Simulation summary

Experimentally, AgInS2 (I-42d) has a band gap of 1.87 eV (tetragonal chalcopyrite). When chalcopyrite AgInS2 (I-42d, no. 122) is calculated with r2SCANh, the theoretical least direct gap is 1.47 eV.